DFT results

Calculations on tetragonal Ru2GaAl2 in I4/mmm (wavelength: 633, thickness: 10) with r2SCAN yield an a* of -1, a yellowness (b*) of 3, a C* value in CIELAB colour space of 3, an integrated solar absorptance A_sol of an optically flat surface of 53 %, a T_vis (daylight, 10 nm thick film) of 28 % and a width of the spectral range with hyperbolic behavior of 0.57 eV.

Calculations on cubic KBaAu2 in Fm-3m (wavelength: 633, thickness: 10) with PBEsol yield an a* of -5, a yellowness (b*) of -20, a C* value in CIELAB colour space of 21, an integrated solar absorptance A_sol of an optically flat surface of 55 %, a T_vis (daylight, 10 nm thick film) of 68 % and a width of the spectral range with hyperbolic behavior of 0.00 eV.

Calculations on rhombohedral ordered Na0.5Li2.5Sn in R3m (wavelength: 633, thickness: 10) with PBEsol yield an a* of -8, a yellowness (b*) of -33, a C* value in CIELAB colour space of 34, an integrated solar absorptance A_sol of an optically flat surface of 41 %, a T_vis (daylight, 10 nm thick film) of 62 % and a width of the spectral range with hyperbolic behavior of 0.00 eV.

With r2SCAN, we obtain for rhombohedral Li15Cu8Ge6 in R-3m (wavelength: 633, thickness: 10) an a* of 0.00, a yellowness (b*) of 41, a C* value in CIELAB colour space of 41, an integrated solar absorptance A_sol of an optically flat surface of 34 %, a T_vis (daylight, 10 nm thick film) of 60 % and a width of the spectral range with hyperbolic behavior of 0.00 eV.

With PBEsol, we obtain for CuS in P-6m2 (wavelength: 633, thickness: 200) an a* of -12, a yellowness (b*) of -6, a C* value in CIELAB colour space of 13, an integrated solar absorptance A_sol of an optically flat surface of 60 %, a T_vis (daylight, 200 nm thick film) of 2 % and a width of the spectral range with hyperbolic behavior of 0.83 eV.